First-principles data

r2SCAN meta-GGA gives CaPbAc₂O₆ (P2₁/c) a nearest-neighbour Pb–O distance of 2.17 Å, a nearest-neighbour Ca–O distance of 2.31 Å and a nearest-neighbour Ac–O distance of 2.48 Å.
r2SCAN meta-GGA predicts that PbMo₆S₈ (R-3) has a nearest-neighbour Mo–S distance of 2.39 Å and a nearest-neighbour Pb–S distance of 2.83 Å.
r2SCAN meta-GGA gives K₃BiCd₂O₆ (C2/m) a nearest-neighbour Bi–O distance of 2.15 Å, a nearest-neighbour Cd–O distance of 2.35 Å and a nearest-neighbour K–O distance of 2.66 Å.
r²SCAN+U+rVV10 predicts that CoZrBr6 (C2/c) has a nearest-neighbour Co–Br distance of 2.60 Å and a nearest-neighbour Zr–Br distance of 2.63 Å.
r²SCAN+rVV10 predicts that K₃BiSe₃ (P2₁3) has a nearest-neighbour Bi–Se distance of 2.68 Å and a nearest-neighbour K–Se distance of 3.24 Å.
r2SCAN meta-GGA predicts that Sc4Ni2GaGe4 (C2/m) has a nearest-neighbour Ni–Ge distance of 2.36 Å, a nearest-neighbour Ga–Ge distance of 2.70 Å, a nearest-neighbour Sc–Ge distance of 2.72 Å and a nearest-neighbour Sc–Ni distance of 2.78 Å.
r²SCAN+rVV10 gives KNdCdCl₆ (P-31c) a nearest-neighbour Cd–Cl distance of 2.64 Å, a nearest-neighbour Nd–Cl distance of 2.75 Å and a nearest-neighbour K–Cl distance of 3.09 Å.
r²SCAN+rVV10 predicts that CsAu₂As (Cmcm) has a nearest-neighbour Au–As distance of 2.44 Å and a nearest-neighbour Cs–Au distance of 3.60 Å.
r²SCAN+U gives Ra₂CrNpO₆ (Fm-3m) a nearest-neighbour Cr–O distance of 2.05 Å, a nearest-neighbour Np–O distance of 2.15 Å and a nearest-neighbour Ra–O distance of 2.97 Å.
r2SCAN meta-GGA gives Y2ScZrO (P4/mmm) a nearest-neighbour Sc–O distance of 2.16 Å, a nearest-neighbour Y–O distance of 2.51 Å and a nearest-neighbour Y–Zr distance of 3.31 Å.
r2SCAN meta-GGA predicts that V3Co4Zn (P4/mmm) has a nearest-neighbour V–Co distance of 2.47 Å and a nearest-neighbour Co–Zn distance of 2.51 Å.
r2SCAN meta-GGA predicts that Hf3Co2Cu (Cmmm) has a nearest-neighbour Hf–Co distance of 2.74 Å and a nearest-neighbour Hf–Cu distance of 2.76 Å.
r2SCAN meta-GGA gives Hf₂Ru₅B₄ (Pbam) a closest B–B contact distance of 1.72 Å, a nearest-neighbour Ru–B distance of 2.15 Å and a nearest-neighbour Hf–Ru distance of 2.70 Å.
r2SCAN meta-GGA gives glaserite-type Cs₃NaMo₂O₈ a nearest-neighbour Mo–O distance of 1.75 Å, a nearest-neighbour Na–O distance of 2.53 Å and a nearest-neighbour Cs–O distance of 2.91 Å.
r2SCAN meta-GGA predicts that NaClO3 (P213) has a nearest-neighbour Cl–O distance of 1.50 Å and a nearest-neighbour Na–O distance of 2.40 Å.
r2SCAN meta-GGA gives Pd₄Ag₃Au₂ (C2/m) a nearest-neighbour Pd–Ag distance of 2.79 Å, a closest Pd–Pd contact distance of 2.79 Å and a nearest-neighbour Pd–Au distance of 2.81 Å.
r2SCAN meta-GGA predicts that Sc4Bi2AsP (P2/m) has a nearest-neighbour Sc–P distance of 2.70 Å, a nearest-neighbour Sc–As distance of 2.74 Å and a nearest-neighbour Sc–Bi distance of 2.97 Å.
r2SCAN meta-GGA predicts that CaRh₂Al₁₀ (Cmcm) has a nearest-neighbour Rh–Al distance of 2.57 Å, a closest Al–Al contact distance of 2.66 Å and a nearest-neighbour Ca–Al distance of 3.16 Å.
r²SCAN+rVV10 gives Hg₃ZrSe₂Br₆ (P-3m1) a nearest-neighbour Hg–Se distance of 2.54 Å and a nearest-neighbour Zr–Br distance of 2.62 Å.
r²SCAN+rVV10 predicts that Ca₃Ac₂UAs₆ (C2/m) has a nearest-neighbour U–As distance of 2.78 Å, a nearest-neighbour Ca–As distance of 2.97 Å and a nearest-neighbour Ac–As distance of 3.11 Å.
r2SCAN meta-GGA gives MgRh₂Bi (Fm-3m) a nearest-neighbour Mg–Rh distance of 2.80 Å and a nearest-neighbour Rh–Bi distance of 2.80 Å.
r2SCAN meta-GGA gives Cu₃NbO₄ (I-42m) a nearest-neighbour Nb–O distance of 1.89 Å and a nearest-neighbour Cu–O distance of 2.04 Å.
r2SCAN meta-GGA predicts that BaMgAu2Zn2 (P-3m1) has a nearest-neighbour Au–Zn distance of 2.62 Å, a nearest-neighbour Mg–Zn distance of 2.94 Å and a nearest-neighbour Ba–Au distance of 3.56 Å.
r2SCAN meta-GGA gives Ni₂MnGa (I4/mmm) a nearest-neighbour Ni–Ga distance of 2.51 Å and a nearest-neighbour Ni–Mn distance of 2.51 Å.
r²SCAN+U+rVV10 gives Rb₃Ti₂Br₉ (Cmc2₁) a nearest-neighbour Ti–Br distance of 2.48 Å and a nearest-neighbour Rb–Br distance of 3.58 Å.
r²SCAN+rVV10 gives C₂₄H₁₀N₂Na₂O₁₈Zn₄ (C2/m) a nearest-neighbour O–H distance of 0.99 Å, a nearest-neighbour C–H distance of 1.08 Å, a nearest-neighbour C–O distance of 1.24 Å, a nearest-neighbour C–N distance of 1.33 Å, a closest C–C contact distance of 1.39 Å and a nearest-neighbour Zn–O distance of 1.89 Å.
r2SCAN meta-GGA predicts that Lu₃Mn₃Ga₂Si (P-62m) has a nearest-neighbour Mn–Si distance of 2.59 Å, a nearest-neighbour Mn–Ga distance of 2.73 Å and a nearest-neighbour Lu–Si distance of 2.89 Å.
r2SCAN meta-GGA gives tetragonal YOCl a nearest-neighbour Y–O distance of 2.24 Å and a nearest-neighbour Y–Cl distance of 3.07 Å.
r2SCAN meta-GGA predicts that Mg₄CuAu₃ (R-3m) has a nearest-neighbour Mg–Au distance of 2.72 Å and a nearest-neighbour Mg–Cu distance of 2.80 Å.
r²SCAN+rVV10 predicts that Rb₂Se₂S (Cmc2₁) has a nearest-neighbour Se–S distance of 2.25 Å and a nearest-neighbour Rb–S distance of 3.30 Å.
r2SCAN meta-GGA predicts that Ba₆MgSi₂ (Immm) has a closest Si–Si contact distance of 2.46 Å, a nearest-neighbour Ba–Si distance of 3.35 Å and a nearest-neighbour Ba–Mg distance of 3.69 Å.
r²SCAN+rVV10 predicts that Cm₂TeS₂ (P-3m1) has a Cm–S nearest-neighbor distance of 2.74 Å and a Cm–Te nearest-neighbor distance of 3.33 Å.